First-principles data

Task: estimate the GGA-PBEsol result for PtAg3 (space group Pm-3m).
Answer: unit cell volume 64.34 Å³ and number of atoms in the cell 4